Computed values

When ThTe2Se [Cmcm] is calculated with HSEsol, the unit-cell volume is 452.2 Å³, the number of atoms in the cell is 16 and the volume per atom is 28.26 Å³.
When the potassium copper niobium sulfide K₂CuNbS₄ [Fddd, orthorhombic] is calculated with r²SCAN+rVV10, the unit-cell volume is 1638 Å³ and the number of atoms in the cell is 64.
We ran MS2 on HT-lithium cobalt oxide and found that its unit-cell volume (hexagonal axes, 12 atoms) is 95.28 Å³ and its volume per atom is 7.940 Å³.
When CuZn2ScS4 [I-42m] is calculated with PBEsol, the unit-cell volume is 315.7 Å³ and the number of formula units Z is 2.